Simulation summary

| compound | space group | method | piezoelectric coefficient e33 along the direction of its maximum [C m⁻²] | maximum longitudinal piezoelectric coefficient d33 [pC/N] | piezoelectric voltage coefficient g33 along the direction of its maximum [mV m/N] | highest piezoelectric charge constant in shear [pC/N] | dh [pC/N] | max. k_t² [%] |
|---|---|---|---|---|---|---|---|---|
| wurtzite lithium fluoride | P6_3mc | DFT-PBEsol | 0.95 | 31.2 | 369.5 | 36.3 | 4.9 | 23.7 |